Simulation summary

compound & space group & functional & remark & result \\
\hline
cobalt metastannate & R-3, No. 148 & DFT-r2SCAN & other calculations of this phase find no net moment & total magnetic moment 3.0 μB/formula unit \\
CsKNaSb & R3m, No. 160 & BEEF-vdW & - & magnetic moment per formula unit 0.00 μB \\